Simulation summary

crystal	symmetry	method	result
TaP	P-6m2	PBE	unit cell volume (Z = 1) 31.86 Å³; volume per atom 15.93 Å³
Cu$_{2}$Cs$_{2}$SSe	No. 38	r²SCAN	volume of the unit cell (12 atoms) 423.6 Å³; volume per atom 35.30 Å³
copper indium sulfide	No. 62	HSE06	unit cell volume (Z = 4) 313.2 Å³; volume per atom 19.57 Å³
Al4BAs5	R3m	GFN1-xTB (tight binding)	volume of the conventional unit cell (hexagonal axes) 611.1 Å³; number of atoms in the cell 30; volume per atom 20.37 Å³
Ru$_{3}$MoSi$_{2}$	No. 123	PBEsol	conventional cell volume (6 atoms) 77.69 Å³; volume per atom 12.95 Å³
Al$_{3}$CuIr$_{4}$	No. 123	PBEsol	unit-cell volume (Z = 1) 105.6 Å³; volume per atom 13.19 Å³
SrPbSe2	R-3m	optB88-vdW	cell volume V (hexagonal axes, Z = 3) 370.3 Å³
GaNiNb$_{6}$	No. 200	PBEsol	unit-cell volume 130.6 Å³; number of formula units Z 1; volume per atom 16.33 Å³